DFT results

C3H6AuIN2S (space group P21/c) by r²SCAN+rVV10 → elastic tensor component C11 18.0 GPa, elastic tensor component C12 9.1 GPa, elastic tensor component C13 12.7 GPa, elastic tensor component C22 25.3 GPa, elastic tensor component C23 13.5 GPa, elastic tensor component C33 21.1 GPa
Cr₃V₂Si₃ (space group #72) by r²SCAN → elastic tensor component C11 281 GPa, elastic tensor component C12 36.2 GPa, elastic tensor component C13 29.3 GPa, elastic tensor component C22 295 GPa, elastic tensor component C23 45.1 GPa, elastic tensor component C33 291 GPa
CaGe₂VO₇ (space group #5) by r²SCAN+U and HSE06 → elastic tensor component C11 255 GPa, elastic tensor component C12 103 GPa, elastic tensor component C13 116 GPa, elastic tensor component C22 169 GPa, elastic tensor component C23 110 GPa, elastic tensor component C33 222 GPa
C₂₆H₁₆N₆ (space group #2) by r²SCAN+rVV10 → elastic tensor component C44 7.9 GPa, elastic tensor component C55 6.9 GPa, elastic tensor component C66 7.8 GPa, elastic tensor component C14 -2.2 GPa, elastic tensor component C15 1.8 GPa, elastic tensor component C16 4.2 GPa
ordered Zr₀.₅Ti₀.₅O₂ (space group #13) by r²SCAN → elastic tensor component C44 75.8 GPa, elastic tensor component C55 83.1 GPa, elastic tensor component C66 81.3 GPa, elastic tensor component C15 18.9 GPa, elastic tensor component C25 -33.4 GPa, elastic tensor component C35 1.5 GPa
NaAuI₄O₁₂ (space group #1) by r²SCAN → elastic tensor component C44 21.9 GPa, elastic tensor component C55 11.6 GPa, elastic tensor component C66 10.0 GPa, elastic tensor component C14 4.8 GPa, elastic tensor component C15 -0.8 GPa, elastic tensor component C16 0.3 GPa
Cr₄CaC₄ (space group #87) by r²SCAN → elastic tensor component C11 303 GPa, elastic tensor component C12 103 GPa, elastic tensor component C13 150 GPa, elastic tensor component C33 285 GPa, elastic tensor component C44 126 GPa, elastic tensor component C66 97.9 GPa
AlGaMgTeSe₃ (space group #1) by r²SCAN+rVV10 → elastic tensor component C45 -0.7 GPa, elastic tensor component C46 -0.8 GPa, elastic tensor component C56 1.2 GPa